Within GGA-PBEsol, Y2Zr4Pt5Rh (I4/mmm, No. 139) (remark: doubtful: the cell and its end members may not have kept one structure) is found to have a formation energy referenced to the P4/mmm phases of YZr2Rh3 and YZr2Pt3 of -8.578 meV/atom.